Calculated properties

Formula  Symmetry  Theory  Result  experiment
CuAl2-type In2Ag  -  DFT (PBEsol)  phonon-limited basal-plane resistivity at 300 K 9.777 uOhm cm; e-ph resistivity at 300 K (I ∥ c) 11.38 uOhm cm; electron-phonon mass enhancement parameter λ 0.619; electron mean free path λ (300 K) 9.787 nm  -
lithium mercury iridium telluride (LiHgIr2Te4)  #164  DFT (r2SCAN)  net magnetization 0.00 μ_B/atom  -
intermetallic LaSn  #63  DFT (PBE)  ΔHf -0.81 eV atom⁻¹  -
protactinium silicide (PaSi3)  #221  DFT (r2SCAN)  density ρ 7.58 g/cc; energy relative to the most stable decomposition products 50 meV/atom; cohesive energy 5.44 eV atom⁻¹; density of states at the Fermi level 0.59 per eV per atom  -
Lu2I3Cl3  #155  r2SCAN+rVV10  V/N 45.4 Å3/atom  -
tetragonal HfO2  -  DFT (PBE)  ε∞ (isotropic average) 5.024  HfO2 (phase not stated): electronic permittivity = 4 (refractive index squared)
intermetallic Mo3Ag  #123  DFT (PBE)  softest optical mode frequency at q = 0 (negative if unstable) 59.44 cm⁻¹  -
Hf2TiO6  P21/c  DFT (PBE)  density ρ 7.76 g/cc; energy relative to the most stable decomposition products 44 meV/atom; cohesive energy 7.38 eV atom⁻¹  -
Pb2GeI2Cl4  #139  r2SCAN+rVV10  V/N 28.0 Å3/atom  -
NbRbTeO6  #74  r2SCAN+rVV10  ΔHf -2.11 eV atom⁻¹  -
intermetallic IrCuAl2  #187  DFT (LDA)  softest optical mode frequency at q = 0 (negative if unstable) 85.57 cm⁻¹  -
potassium niobium vanadium oxide (KNbV2O8)  #166  r2SCAN+rVV10  V/N 16.6 Å3/atom  -